DFT results

* orthorhombic LuMoN3 (space group Ama2): r2SCAN calculated direct band gap 1.741 eV
* tetragonal Li2TlPO4 (space group I-42m): HSE06 calculated direct band gap 4.585 eV
* rhombohedral Sr2AsBr (space group R-3m), (0001) in-plane biaxial strain of +2.4%: LDA calculated direct band gap 1.129 eV
* SrMg2Sb2O8 (space group R-3): HSE06 calculated direct band gap 3.899 eV, hole effective mass (harmonic mean over directions) 2.671 m0
* 4H-tin disulfide (space group P63mc): LDA calculated direct band gap 1.259 eV [experiment: SnS2 (CdI2 type, P-3m1): smallest direct gap 2.88 eV (single crystal, forbidden direct transitions, optical absorption)]
* PbZnSe2, ultrathin sheet: LDA calculated direct band gap 0.662 eV
* CaIn2SrCl6 (space group R3): MS2 calculated direct band gap 3.981 eV